Task: estimate the r²SCAN result for Sc2Zn3Al (space group Fmmm, no. 69).
Answer: E_above_hull 8 meV atom⁻¹, cohesive energy E_c 3.12 eV atom⁻¹, DOS at the Fermi level 0.53 per eV per atom, Sommerfeld constant without mass enhancement 7.56 mJ/(mol K²) and density ρ 4.97 g cm⁻³

Task: estimate the r²SCAN result for Li2Y5In9 (space group P4/nmm, no. 129).
Answer: E_above_hull 0.0 meV atom⁻¹, cohesive energy E_c 3.42 eV atom⁻¹, DOS at the Fermi level 0.30 per eV per atom, Sommerfeld constant without mass enhancement 11.5 mJ/(mol K²) and density ρ 6.31 g cm⁻³

Task: estimate the r2SCAN+rVV10 result for Ca3LaNi2 (space group C2/m, no. 12).
Answer: E_above_hull 47 meV atom⁻¹, cohesive energy E_c 3.54 eV atom⁻¹, DOS at the Fermi level 0.82 per eV per atom, Sommerfeld constant without mass enhancement 11.64 mJ/(mol K²) and density ρ 3.65 g cm⁻³

Task: estimate the r2SCAN+rVV10 result for Sn3AsSe2 (space group C2/c).
Answer: E_above_hull 56 meV atom⁻¹, cohesive energy E_c 3.44 eV atom⁻¹, DOS at the Fermi level 0.37 per eV per atom, Sommerfeld constant without mass enhancement 5.16 mJ/(mol K²), density ρ 6.38 g cm⁻³ and spin-orbit-corrected formation energy per atom -0.286 eV atom⁻¹